Formula; Symmetry; System; Method; Remark; Result
FrAg4Br5; Immm, #71; -; r2SCAN meta-GGA; doubtful; "one-third of the trace of the high-frequency dielectric tensor 4.282; n_avg (long-wavelength limit, mean over directions) 2.069"
C18H20N2Se2; P-1, #2; -; r2SCAN+rVV10 shifted to the HSE06 gap; -; "photon energy at which the direct absorption coefficient reaches 1 μm⁻¹ 3.08 eV; calculated absorption onset energy minus bandgap 0.02 eV; photon energy at which the direct absorption coefficient reaches 10 μm⁻¹ 3.52 eV; 589 nm absorption coefficient due to k-conserving transitions 0.00 per μm; limiting efficiency of a 0.5-micrometre-thick solar cell based on the direct absorption spectrum 3.6 %"
(010)-oriented CaBiVO5 surface; Pbca, #61; terminated by O over Ca, from the bulk band edges; HSE06 hybrid DFT; -; surface EA 2.29 eV
Na3MoCl6; P-31c, #163; -; r2SCAN+U+rVV10; -; "ΔE_hull 0.0 meV/atom; theoretical density 2.57 g/cm^3"
Ni3Sb4O6F6; I-43m; -; r2SCAN+U; -; bulk modulus K 84 GPa
Hf6RhSn2; P-62m, #189; -; BLYP; -; electronic DOS in a window of about ±0.4 eV centered on the Fermi energy 0.869 states/eV per atom
Zn2SiS4; I-42m, #121; -; HSE06 hybrid DFT; -; calculated electronic band gap 4.11 eV
As2O5(100)/NdS2(011) stack; -; -; r2SCAN+rVV10 with HSE06 band edges; 4f levels left out; "valence band step from NdS2 to As2O5 -2.85 eV; conduction band step from NdS2 to As2O5 -0.07 eV"